VIn₃Tl₃Br₈ (space group R-3m, no. 166) | r2SCAN+U+rVV10 | hole mass (in the ab plane) 1.3 m_e | hole mass (along c) 1.0 m_e